Computed values

RbTiP2O7 (P21/c) by hybrid DFT (HSE06) -> largest absolute integrated magnetization in any Ti atomic sphere 0.71 μ_B
Be on BAs(110) by DFT (r2SCAN) -> interface energy 1.82 J m-2